Formula & Symmetry & Theory & Shear modulus G [GPa] & E-modulus [GPa] & Transverse contraction ratio & ρ [g/cc] & Incompressibility K [GPa] & Universal anisotropy index A^U \\
\hline
La₂Pt₆Ge & C2/m & r²SCAN & 48.3 & 132 & 0.36 & 14.7 & 157 & 0.50 \\